BaLu2S4 (Fd-3m)
functional: MACE-MPA-0 (machine-learned potential)
minimum optical phonon frequency ω_min at the Γ point (imaginary modes negative): 42.35 1/cm

HgZnBe2S4 (P-42m), +1% biaxial strain in the (001) plane
functional: r2SCAN meta-GGA
minimum optical phonon frequency ω_min at the Γ point (imaginary modes negative): 66.36 1/cm
average electronic part of the relative permittivity: 5.885
isotropically averaged refractive index n(λ → ∞): 2.426
refractive index difference n_e − n_o: 0.046

Pd3TeSe5 (R3)
functional: r²SCAN+D3(BJ)
minimum optical phonon frequency ω_min at the Γ point (imaginary modes negative): 97.98 1/cm

CuAgPd (P3m1)
functional: EAM (force field)
minimum optical phonon frequency ω_min at the Γ point (imaginary modes negative): 66.20 1/cm

selenium monosulfide (P1), +3% biaxial strain in the (010) plane, other dimensions held
functional: rVV10
remark: doubtful: it relaxed to a cell whose proportions differ from the given one's by over 8%
minimum optical phonon frequency ω_min at the Γ point (imaginary modes negative): 65.11 1/cm

Y2PtZn (P4/mmm)
functional: DFT (PBEsol)
minimum optical phonon frequency ω_min at the Γ point (imaginary modes negative): 85.99 1/cm

magnesium scandium selenide spinel
functional: r2SCAN meta-GGA
minimum optical phonon frequency ω_min at the Γ point (imaginary modes negative): 70.22 1/cm

InGa4P2As3 (R3m), at 2 GPa
functional: PET-OMAD-S (machine-learned potential)
minimum optical phonon frequency ω_min at the Γ point (imaginary modes negative): 37.27 1/cm

Co3IrSi4 (R3)
functional: DFT (PBEsol)
minimum optical phonon frequency ω_min at the Γ point (imaginary modes negative): 148.0 1/cm

GeN (Pnnm)
functional: DFT (PBEsol)
minimum optical phonon frequency ω_min at the Γ point (imaginary modes negative): 66.98 1/cm

Bi2KRbF8 (C2/m)
functional: PET-MAD-S 1.6 (machine-learned potential)
minimum optical phonon frequency ω_min at the Γ point (imaginary modes negative): 41.06 1/cm

HfZrO4 (Pmmn), +0.75% shear strain between [010] and [100]
functional: r2SCAN meta-GGA
minimum optical phonon frequency ω_min at the Γ point (imaginary modes negative): 29.97 1/cm

Mg2Rb2PSb (P4mm)
functional: PET-OMat-S (machine-learned potential)
minimum optical phonon frequency ω_min at the Γ point (imaginary modes negative): 60.40 1/cm

ordered Sn0.5Ge0.2Si0.3 (Imm2)
functional: DFT (PBEsol)
minimum optical phonon frequency ω_min at the Γ point (imaginary modes negative): 29.63 1/cm

Ga6PAs5 (C222)
functional: r2SCAN meta-GGA
minimum optical phonon frequency ω_min at the Γ point (imaginary modes negative): 79.50 1/cm
κ_l,avg (300 K): 32.96 W m-1 K-1
average lattice thermal conductivity of the isotopically pure crystal at room temperature: 33.54 W m-1 K-1

VMnIn (I4mm)
functional: DFT-LDA
minimum optical phonon frequency ω_min at the Γ point (imaginary modes negative): 155.2 1/cm

Hg5CdSSe5 (P3m1)
functional: r2SCAN meta-GGA
minimum optical phonon frequency ω_min at the Γ point (imaginary modes negative): 16.00 1/cm

SrMgZnGa2 (I-4m2)
functional: HSE06 hybrid DFT
minimum optical phonon frequency ω_min at the Γ point (imaginary modes negative): 92.31 1/cm

Fe7Mn (Fm-3m)
functional: SevenNet-l3i5 (machine-learned potential)
minimum optical phonon frequency ω_min at the Γ point (imaginary modes negative): -118.5 1/cm

ordered W0.25Mo0.75Te2 (Imm2), +3% biaxial strain in the (010) plane, other dimensions held
functional: rVV10
minimum optical phonon frequency ω_min at the Γ point (imaginary modes negative): 19.08 1/cm

GeSbTe3 (R-3)
functional: PBEsol+D3(BJ)
remark: doubtful: differences from other cells or methods may come from unequal k-meshes, smearings or other settings
minimum optical phonon frequency ω_min at the Γ point (imaginary modes negative): 47.04 1/cm

SnHf2 (Cmmm)
functional: DFT (PBEsol)
minimum optical phonon frequency ω_min at the Γ point (imaginary modes negative): 86.37 1/cm

Ti4C2TeSe (P-6m2)
functional: DFT (PBEsol)
minimum optical phonon frequency ω_min at the Γ point (imaginary modes negative): 110.6 1/cm

HOF (P212121)
functional: HSE06+D3
minimum optical phonon frequency ω_min at the Γ point (imaginary modes negative): 64.32 1/cm

chromium diarsenide (C2/m), +4.5% uniaxial strain along [001], other dimensions held
functional: DFT (PBEsol)
minimum optical phonon frequency ω_min at the Γ point (imaginary modes negative): 122.4 1/cm

Al2In2AsP3 (R3m)
functional: r2SCAN meta-GGA
minimum optical phonon frequency ω_min at the Γ point (imaginary modes negative): 44.53 1/cm
κ_l,avg (300 K): 25.70 W m-1 K-1
phonon thermal conductivity perpendicular to the c-axis at room temperature: 31.35 W m-1 K-1
average lattice thermal conductivity of the isotopically pure crystal at room temperature: 25.78 W m-1 K-1

TiSiC2 (P63mc), at 5 GPa
functional: r2SCAN meta-GGA
minimum optical phonon frequency ω_min at the Γ point (imaginary modes negative): 105.0 1/cm
κ_l,avg (300 K): 88.42 W m-1 K-1
phonon thermal conductivity perpendicular to the c-axis at room temperature: 105.3 W m-1 K-1
κ_L along the c axis at room temperature: 54.60 W m-1 K-1
average lattice thermal conductivity of the isotopically pure crystal at room temperature: 95.18 W m-1 K-1

Pd3Sc2Mg (P4/mmm), at 5 GPa
functional: MACE-MPA-0 (machine-learned potential)
minimum optical phonon frequency ω_min at the Γ point (imaginary modes negative): 85.08 1/cm

Ni4Mn3Co (P4/mmm)
functional: DFT (PBEsol)
remark: not the ground state
minimum optical phonon frequency ω_min at the Γ point (imaginary modes negative): 95.07 1/cm

AlMg2NaTe4 (I-42m), at 1.5 GPa
functional: r2SCAN meta-GGA
remark: doubtful: it relaxed to a cell whose proportions differ from the given one's by over 8%
minimum optical phonon frequency ω_min at the Γ point (imaginary modes negative): 43.04 1/cm
average electronic part of the relative permittivity: 5.077
isotropically averaged refractive index n(λ → ∞): 2.253
refractive index difference n_e − n_o: 0.009

Al3WHf2 (R-3m), -1.5% uniaxial strain along [0001]
functional: r2SCAN meta-GGA
minimum optical phonon frequency ω_min at the Γ point (imaginary modes negative): 104.7 1/cm

Cu8Cr (I4/mmm)
functional: MACE-MPA-0 (machine-learned potential)
minimum optical phonon frequency ω_min at the Γ point (imaginary modes negative): 131.5 1/cm